formula  functional  remark  energy of adsorbed oxygen [eV]
Pt/Rh(111) at −2% strain, 25 °C, 1 Pa  RPBE  counted from water less hydrogen  2.13
Au3In layer on the (111) face of gold held at 300 °C and 100 Pa  VASP (RPBE)  counted from water less hydrogen  2.26